{"compound": "amorphous Ga32Si28W20Zn20 oxide", "method": "r2SCAN+rVV10", "remark": "a learned potential made the glass", "κ_min (Cahill-Pohl, 300 K) [W m⁻¹ K⁻¹]": 0.78, "high-temperature k_min from the Cahill model [W m⁻¹ K⁻¹]": 0.84, "longitudinal sound velocity vl [km/s]": 4.17, "shear-wave velocity VS [km/s]": 2.26}
{"compound": "amorphous 43.2Al2O3·40HfO2·16.8La2O3", "method": "r2SCAN+rVV10", "remark": "a learned potential made the glass", "κ_min (Cahill-Pohl, 300 K) [W m⁻¹ K⁻¹]": 1.0, "high-temperature k_min from the Cahill model [W m⁻¹ K⁻¹]": 1.2, "longitudinal sound velocity vl [km/s]": 5.38, "shear-wave velocity VS [km/s]": 2.92}
{"compound": "amorphous 34.5B2O3·33.6Al2O3·31.9SiO2", "method": "r2SCAN+rVV10", "remark": "a learned potential made the glass", "κ_min (Cahill-Pohl, 300 K) [W m⁻¹ K⁻¹]": 1.2, "high-temperature k_min from the Cahill model [W m⁻¹ K⁻¹]": 1.5, "longitudinal sound velocity vl [km/s]": 6.41, "shear-wave velocity VS [km/s]": 3.66}
{"compound": "amorphous 69.9HfO2·22.7Ta2O5·7.4ZrO2", "method": "r2SCAN+rVV10", "remark": "a learned potential made the glass", "κ_min (Cahill-Pohl, 300 K) [W m⁻¹ K⁻¹]": 0.83, "high-temperature k_min from the Cahill model [W m⁻¹ K⁻¹]": 0.90, "longitudinal sound velocity vl [km/s]": 4.38, "shear-wave velocity VS [km/s]": 2.27}
{"compound": "a-Sb37Te63", "method": "r2SCAN+rVV10", "remark": "a learned potential made the glass; its conductivities tend to be high", "κ_min (Cahill-Pohl, 300 K) [W m⁻¹ K⁻¹]": 0.24, "high-temperature k_min from the Cahill model [W m⁻¹ K⁻¹]": 0.24, "longitudinal sound velocity vl [km/s]": 2.25, "shear-wave velocity VS [km/s]": 1.19}
{"compound": "a-Ge5Te47S48", "method": "r2SCAN+rVV10", "remark": "a learned potential made the glass; its conductivities tend to be high", "κ_min (Cahill-Pohl, 300 K) [W m⁻¹ K⁻¹]": 0.27, "high-temperature k_min from the Cahill model [W m⁻¹ K⁻¹]": 0.27, "longitudinal sound velocity vl [km/s]": 2.30, "shear-wave velocity VS [km/s]": 1.24}
{"compound": "amorphous Sn65In35 oxide", "method": "r2SCAN+rVV10", "remark": "a learned potential made the glass", "κ_min (Cahill-Pohl, 300 K) [W m⁻¹ K⁻¹]": 0.93, "high-temperature k_min from the Cahill model [W m⁻¹ K⁻¹]": 1.0, "longitudinal sound velocity vl [km/s]": 5.11, "shear-wave velocity VS [km/s]": 2.60}
{"compound": "a-Hf0.72Al0.28O0.744N0.744", "method": "r2SCAN+rVV10", "remark": "a learned potential made the glass", "κ_min (Cahill-Pohl, 300 K) [W m⁻¹ K⁻¹]": 0.99, "high-temperature k_min from the Cahill model [W m⁻¹ K⁻¹]": 1.1, "longitudinal sound velocity vl [km/s]": 5.32, "shear-wave velocity VS [km/s]": 2.76}
{"compound": "amorphous 67ZnO·20WO3·13GeO2", "method": "r2SCAN+rVV10", "remark": "a learned potential made the glass", "κ_min (Cahill-Pohl, 300 K) [W m⁻¹ K⁻¹]": 0.78, "high-temperature k_min from the Cahill model [W m⁻¹ K⁻¹]": 0.85, "longitudinal sound velocity vl [km/s]": 4.15, "shear-wave velocity VS [km/s]": 2.13}
{"compound": "amorphous 86.4HfO2·10.2Y2O3·3.4La2O3", "method": "r2SCAN+rVV10", "remark": "a learned potential made the glass", "κ_min (Cahill-Pohl, 300 K) [W m⁻¹ K⁻¹]": 0.91, "high-temperature k_min from the Cahill model [W m⁻¹ K⁻¹]": 1.0, "longitudinal sound velocity vl [km/s]": 4.78, "shear-wave velocity VS [km/s]": 2.53}
{"compound": "amorphous 51.5Al2O3·28.8TiO2·19.7BaO", "method": "r2SCAN+rVV10", "remark": "a learned potential made the glass", "κ_min (Cahill-Pohl, 300 K) [W m⁻¹ K⁻¹]": 1.1, "high-temperature k_min from the Cahill model [W m⁻¹ K⁻¹]": 1.3, "longitudinal sound velocity vl [km/s]": 6.25, "shear-wave velocity VS [km/s]": 3.38}
{"compound": "a-Ge40Se26S34", "method": "r2SCAN+rVV10", "remark": "a learned potential made the glass; its conductivities tend to be high", "κ_min (Cahill-Pohl, 300 K) [W m⁻¹ K⁻¹]": 0.36, "high-temperature k_min from the Cahill model [W m⁻¹ K⁻¹]": 0.37, "longitudinal sound velocity vl [km/s]": 2.76, "shear-wave velocity VS [km/s]": 1.57}
{"compound": "amorphous 65.2HfO2·8.7Al2O3·17.4ZrO2·8.7SiO2", "method": "r2SCAN+rVV10", "remark": "a learned potential made the glass", "κ_min (Cahill-Pohl, 300 K) [W m⁻¹ K⁻¹]": 1.0, "high-temperature k_min from the Cahill model [W m⁻¹ K⁻¹]": 1.1, "longitudinal sound velocity vl [km/s]": 5.18, "shear-wave velocity VS [km/s]": 2.74}
{"compound": "amorphous 66.7HfO2·33.3Sc2O3", "method": "r2SCAN+rVV10", "remark": "a learned potential made the glass", "κ_min (Cahill-Pohl, 300 K) [W m⁻¹ K⁻¹]": 1.0, "high-temperature k_min from the Cahill model [W m⁻¹ K⁻¹]": 1.2, "longitudinal sound velocity vl [km/s]": 5.44, "shear-wave velocity VS [km/s]": 2.77}
{"compound": "amorphous 38.9In2O3·51.4SnO2·9.7GeO2", "method": "r2SCAN+rVV10", "remark": "a learned potential made the glass", "κ_min (Cahill-Pohl, 300 K) [W m⁻¹ K⁻¹]": 0.90, "high-temperature k_min from the Cahill model [W m⁻¹ K⁻¹]": 1.0, "longitudinal sound velocity vl [km/s]": 4.95, "shear-wave velocity VS [km/s]": 2.51}
{"compound": "a-Si0.76Al0.24O1.414N0.31", "method": "r2SCAN+rVV10", "remark": "a learned potential made the glass", "κ_min (Cahill-Pohl, 300 K) [W m⁻¹ K⁻¹]": 1.2, "high-temperature k_min from the Cahill model [W m⁻¹ K⁻¹]": 1.5, "longitudinal sound velocity vl [km/s]": 7.09, "shear-wave velocity VS [km/s]": 4.08}
{"compound": "a-Ge44Sb21Se12S23", "method": "r2SCAN+rVV10", "remark": "a learned potential made the glass; its conductivities tend to be high", "κ_min (Cahill-Pohl, 300 K) [W m⁻¹ K⁻¹]": 0.42, "high-temperature k_min from the Cahill model [W m⁻¹ K⁻¹]": 0.43, "longitudinal sound velocity vl [km/s]": 3.21, "shear-wave velocity VS [km/s]": 1.82}
{"compound": "a-Ge17Sb34Se49", "method": "r2SCAN+rVV10", "remark": "a learned potential made the glass; its conductivities tend to be high", "κ_min (Cahill-Pohl, 300 K) [W m⁻¹ K⁻¹]": 0.29, "high-temperature k_min from the Cahill model [W m⁻¹ K⁻¹]": 0.29, "longitudinal sound velocity vl [km/s]": 2.42, "shear-wave velocity VS [km/s]": 1.32}
{"compound": "amorphous 56ZnO·31.1GeO2·9.3MgO·3.6Ga2O3", "method": "r2SCAN+rVV10", "remark": "a learned potential made the glass", "κ_min (Cahill-Pohl, 300 K) [W m⁻¹ K⁻¹]": 0.96, "high-temperature k_min from the Cahill model [W m⁻¹ K⁻¹]": 1.1, "longitudinal sound velocity vl [km/s]": 5.07, "shear-wave velocity VS [km/s]": 2.59}
{"compound": "a-Sb40Se60", "method": "r2SCAN+rVV10", "remark": "a learned potential made the glass; its conductivities tend to be high", "κ_min (Cahill-Pohl, 300 K) [W m⁻¹ K⁻¹]": 0.26, "high-temperature k_min from the Cahill model [W m⁻¹ K⁻¹]": 0.26, "longitudinal sound velocity vl [km/s]": 2.22, "shear-wave velocity VS [km/s]": 1.17}
{"compound": "amorphous 37Ta2O5·49.3TiO2·13.7HfO2", "method": "r2SCAN+rVV10", "remark": "a learned potential made the glass", "κ_min (Cahill-Pohl, 300 K) [W m⁻¹ K⁻¹]": 0.84, "high-temperature k_min from the Cahill model [W m⁻¹ K⁻¹]": 0.92, "longitudinal sound velocity vl [km/s]": 4.37, "shear-wave velocity VS [km/s]": 2.33}
{"compound": "amorphous Ga24Sb18Se58", "method": "r2SCAN+rVV10", "remark": "a learned potential made the glass; its conductivities tend to be high", "κ_min (Cahill-Pohl, 300 K) [W m⁻¹ K⁻¹]": 0.33, "high-temperature k_min from the Cahill model [W m⁻¹ K⁻¹]": 0.33, "longitudinal sound velocity vl [km/s]": 2.66, "shear-wave velocity VS [km/s]": 1.45}
{"compound": "a-Si18C82 (2.303 g/cm3)", "method": "r2SCAN+rVV10", "remark": "a learned potential made the glass", "κ_min (Cahill-Pohl, 300 K) [W m⁻¹ K⁻¹]": 1.6, "high-temperature k_min from the Cahill model [W m⁻¹ K⁻¹]": 2.6, "longitudinal sound velocity vl [km/s]": 10.5, "shear-wave velocity VS [km/s]": 6.16}
{"compound": "amorphous 40.8In2O3·36.6SnO2·22.5WO3", "method": "r2SCAN+rVV10", "remark": "a learned potential made the glass", "κ_min (Cahill-Pohl, 300 K) [W m⁻¹ K⁻¹]": 0.83, "high-temperature k_min from the Cahill model [W m⁻¹ K⁻¹]": 0.91, "longitudinal sound velocity vl [km/s]": 4.51, "shear-wave velocity VS [km/s]": 2.33}
{"compound": "amorphous 97.4SiO2·2.6La2O3", "method": "r2SCAN+rVV10", "remark": "a learned potential made the glass; the cells have voids", "κ_min (Cahill-Pohl, 300 K) [W m⁻¹ K⁻¹]": 0.96, "high-temperature k_min from the Cahill model [W m⁻¹ K⁻¹]": 1.1, "longitudinal sound velocity vl [km/s]": 5.46, "shear-wave velocity VS [km/s]": 3.29}
{"compound": "amorphous Hf54Zr33Al13 oxide", "method": "r2SCAN+rVV10", "remark": "a learned potential made the glass", "κ_min (Cahill-Pohl, 300 K) [W m⁻¹ K⁻¹]": 1.0, "high-temperature k_min from the Cahill model [W m⁻¹ K⁻¹]": 1.1, "longitudinal sound velocity vl [km/s]": 5.28, "shear-wave velocity VS [km/s]": 2.77}
{"compound": "amorphous 66.7SiO2·19.3Al2O3·14B2O3", "method": "r2SCAN+rVV10", "remark": "a learned potential made the glass", "κ_min (Cahill-Pohl, 300 K) [W m⁻¹ K⁻¹]": 1.0, "high-temperature k_min from the Cahill model [W m⁻¹ K⁻¹]": 1.2, "longitudinal sound velocity vl [km/s]": 5.56, "shear-wave velocity VS [km/s]": 3.37}
{"compound": "a-Ge32Te20S48", "method": "r2SCAN+rVV10", "remark": "a learned potential made the glass; its conductivities tend to be high", "κ_min (Cahill-Pohl, 300 K) [W m⁻¹ K⁻¹]": 0.32, "high-temperature k_min from the Cahill model [W m⁻¹ K⁻¹]": 0.33, "longitudinal sound velocity vl [km/s]": 2.63, "shear-wave velocity VS [km/s]": 1.50}
{"compound": "amorphous Si56Al30P14 oxide", "method": "r2SCAN+rVV10", "remark": "a learned potential made the glass", "κ_min (Cahill-Pohl, 300 K) [W m⁻¹ K⁻¹]": 1.1, "high-temperature k_min from the Cahill model [W m⁻¹ K⁻¹]": 1.2, "longitudinal sound velocity vl [km/s]": 5.99, "shear-wave velocity VS [km/s]": 3.54}
{"compound": "amorphous 56.2Ta2O5·43.8BaO", "method": "r2SCAN+rVV10", "remark": "a learned potential made the glass", "κ_min (Cahill-Pohl, 300 K) [W m⁻¹ K⁻¹]": 0.65, "high-temperature k_min from the Cahill model [W m⁻¹ K⁻¹]": 0.69, "longitudinal sound velocity vl [km/s]": 3.74, "shear-wave velocity VS [km/s]": 1.92}
{"compound": "amorphous Al60Ba40 oxide", "method": "r2SCAN+rVV10", "remark": "a learned potential made the glass", "κ_min (Cahill-Pohl, 300 K) [W m⁻¹ K⁻¹]": 0.77, "high-temperature k_min from the Cahill model [W m⁻¹ K⁻¹]": 0.84, "longitudinal sound velocity vl [km/s]": 4.72, "shear-wave velocity VS [km/s]": 2.41}
{"compound": "amorphous 73.2SiO2·23.7ZrO2·3.1P2O5", "method": "r2SCAN+rVV10", "remark": "a learned potential made the glass; the cells have voids", "κ_min (Cahill-Pohl, 300 K) [W m⁻¹ K⁻¹]": 0.93, "high-temperature k_min from the Cahill model [W m⁻¹ K⁻¹]": 1.0, "longitudinal sound velocity vl [km/s]": 5.09, "shear-wave velocity VS [km/s]": 3.05}